DFT results

## Ba4O12SnTeZr2 (R3, rhombohedral)
r2SCAN results
cell volume V (hexagonal axes, Z = 3): 898.2 Å³
volume per atom: 14.97 Å³

## AlInNa2S4 (I-4, tetragonal)
PET-OMAD-S (machine-learned potential) results
cell volume V: 387.4 Å³
number of formula units Z: 2

## NSc (P4_2/mnm, tetragonal)
GAM results
cell volume V: 122.1 Å³
number of formula units Z: 4
volume per atom: 15.26 Å³

## H2O15Zr8 (Pmm2, orthorhombic)
r2SCAN results
cell volume V: 271.5 Å³
number of atoms in the cell: 25

## AgPdRhZr (Pmmm, orthorhombic)
HSE06 results
cell volume V: 64.78 Å³
number of formula units Z: 1

## AuK5P2 (R-3m, rhombohedral)
PET-OMat-S (machine-learned potential) results
cell volume V (hexagonal axes, Z = 3): 743.9 Å³

## Cs3Ca2Br7 (I4/mmm)
r2SCAN0 results
cell volume V: 948.5 Å³
number of atoms in the cell: 24

## TaSn2 (Fddd)
r2SCAN+D3(BJ)-ATM results
cell volume V (Z = 16): 1061 Å³

## CuO2Sc (C2/m, monoclinic)
PET-MAD-S 1.6 (machine-learned potential) results
cell volume V (Z = 2): 101.6 Å³

## BiAsOS2 (P4/nmm)
MACE-MPA-0+D3(BJ) (machine-learned potential) results
cell volume V: 187.5 Å³
number of atoms in the cell: 10

## CuTiW (P4/nmm, tetragonal)
optPBE-vdW results
cell volume V (6 atoms): 89.79 Å³

## Ba4Ga4KMg4Na3Se16 (I-4, tetragonal)
r2SCAN results
cell volume V: 1786 Å³
number of formula units Z: 2

## GeTi7 (Pm-3, cubic)
PBEsol results
cell volume V: 129.0 Å³
number of formula units Z: 1
volume per atom: 16.13 Å³

## N2SnZn (P-6m2, hexagonal)
PBE+D3(BJ) results
cell volume V (Z = 1): 59.47 Å³

## C2Ge2Nb3Ti (P3m1, trigonal)
r2SCAN results
cell volume V (8 atoms): 112.8 Å³

## BeCd7Si8As12P4 (P1)
B3LYP results
cell volume V: 753.9 Å³
number of formula units Z: 1
volume per atom: 23.56 Å³